formula, symmetry, system, method, remark, result
V2W2Cr, "C2/m, no. 12", -, r2SCAN, -, mean V Bader volume 10.6 Å³; mean W Bader volume 18.1 Å³; mean Cr Bader volume 12.1 Å³
Pt2Ag5Au5, "C2/m, no. 12", -, r2SCAN, -, absorption cross section per unit volume of a small sphere in water from 400 to 700 nm 24 μm²/μm³; absorption cross section per unit volume of a small sphere in water from 700 to 1350 nm 4.1 μm²/μm³
LiBaIrF6, "P312, no. 149", -, r²SCAN shifted to the HSE06 gap + spin-orbit coupling, -, ordinary-ray index of refraction at a wavelength of 589 nm 1.54; RI at 589 nm (along c) 1.55
Li2B2O4(OH)4, "P2_1/c, no. 14", -, r²SCAN+rVV10 shifted to the HSE06 gap, -, "principal refractive index at 589 nm (axis inclined 9° to c) 1.49; b-axis refractive index at 589 nm 1.54; refractive index (589 nm, nearly ⊥ bc plane) 1.62"
ZrCuSn, "P6_3mc, no. 186", +1% biaxial strain in the (0001) plane, PET-OMAD-S (machine-learned potential), -, lowest zone-centre optic mode frequency (negative when imaginary) 98.61 cm^-1
SrCd, Pm-3m, -, r2SCAN, -, E_form -0.34 eV/atom
Ir4SiGe, "Pmn2_1, no. 31", -, MACE-MPA-0 (machine-learned potential), -, cell volume per atom 14.0 Å³ per atom
Co2Ni4Pt3, "C2/m, no. 12", -, r2SCAN, -, electronic DOS at the Fermi energy 0.80 per eV per atom
ZnxMg1−xS (x = 0.625)/aluminum phosphide grown on AlP(110), -, -, HSE06 + spin-orbit coupling, this method failed a lab check: barrier for electrons, conduction band lineup (second layer measured from the first layer) -0.366 eV
TiZr, "Pmma, no. 51", -, MS1, -, density of states within about 0.2 eV of the Fermi energy 1.025 states/eV per atom
MgNi2Ga, "Fm-3m, no. 225", -, r2SCAN, "metallic, and in good metals electrons carry most of the heat", ratio of bulk to shear moduli (K/G) 3.02; longitudinal wave velocity 5.33 km s⁻¹; transverse elastic wave velocity vt 2.56 km s⁻¹; Debye velocity 2.87 km s⁻¹; Debye temperature 369 K; lower limit of lattice thermal conductivity 1.1 W/m·K
Nb2P4O15, "P2_1, no. 4", holes, r²SCAN + spin-orbit coupling, "The holes are so heavy that they may hop rather than move in bands, which the calculation assumes", S at carrier concentration 1e+18 cm⁻³ and T = 600 K 800 uV/K; S at carrier concentration 1e+19 cm⁻³ and T = 600 K 602 uV/K; S at carrier concentration 1e+20 cm⁻³ and T = 600 K 403 uV/K; S at carrier concentration 1e+21 cm⁻³ and T = 600 K 205 uV/K
Ca3Mg2Pd3, "P6_3/mcm, no. 193", -, r2SCAN, -, real part of the dielectric function at 633 nm -12; ε2 at 633 nm 7.9
ZnMn2O6, "P-31m, no. 162", at 300 K, r²SCAN+U, "metallic, and in good metals electrons carry most of the heat; the lattice part leaves out scattering by electrons, so may be too high", phonon thermal conductivity (κph) 6.9 W/m·K; lattice thermal conductivity without isotope scattering 6.9 W/m·K; phonon thermal conductivity for a grain size of 100 nm 4.9 W/m·K; lattice contribution to the thermal diffusivity 2.1 mm²/s; constant-volume volumetric heat capacity ρc_v 3.23 MJ/(m³ K); anharmonic phonon line width in % of frequency (heat-capacity-weighted average) 2.3
I4/mcm Ta5Si3(110) on P212121 ZnO2H2(001), -, -, r²SCAN+rVV10, this method failed a lab check: work of separation, ideal work of separation (W_sep) 2.37 J/m2
Sr2CaIrO6, "Fm-3m, no. 225", -, r2SCAN, -, electron density-of-states effective mass 1.5 m_0; conduction-band effective DOS at 300 K 4.5e+19 per cm³; separation between the lowest conduction band and the next one of the same spin 0.58 eV; effective hole mass 1.9 m_0; hole DOS effective mass 3.1 m_0; hole effective density of states (Nv) at 300 K 1.4e+20 per cm³
CaLa2N, "R-3m, no. 166", no spin, r2SCAN, -, E_form -0.73 eV/atom
CaPd4Ga2Al, "R-3m, no. 166", "(10-10) face, 3.7 Å film", r2SCAN, -, work function Φ 3.44 eV
BaNi2(PO4)2, "R-3, no. 148", -, r²SCAN+U shifted to the HSE06 gap, -, optical absorption edge at 1 μm⁻¹ (direct transitions only) 5.60 eV; calculated excess of the optical onset over the energy gap 0.00 eV; optical absorption edge at 10 μm⁻¹ (direct transitions only) 5.76 eV; direct absorption coefficient at 589 nm 0.00 per μm; ideal solar cell efficiency for a 0.5 μm thick absorber with direct absorption only 0.0 %
Sr2MnCrN4, "Pmmn, no. 59", -, r2SCAN, -, calculated smallest direct gap 0.81 eV
Mg2Al3CrS8, "R-3m, no. 166", at 600 K, r2SCAN, -, phonon frequency at 50% of cumulative κ_lat (grain size 100 nm) 88 cm^-1; phonon frequency at 90% of cumulative κ_lat (grain size 100 nm) 254 cm^-1
LaPt5Ge2, "Immm, no. 71", -, r2SCAN, -, perceptual lightness L* 78; a* coordinate in CIELAB color space 0.00; color parameter b* 3; CIELAB chroma C* 3
CaMg5Se6, "C2/m, no. 12", "(010) face, 5.9 Å film", r2SCAN, -, calculated Eg (direct) 0.377 eV
BaTiNb2O8, "C2/m, no. 12", -, r2SCAN, -, stiffness matrix element C11 55.3 GPa; stiffness matrix element C12 32.6 GPa; stiffness matrix element C13 23.5 GPa; stiffness matrix element C22 142 GPa; stiffness matrix element C23 45.5 GPa; stiffness matrix element C33 94.8 GPa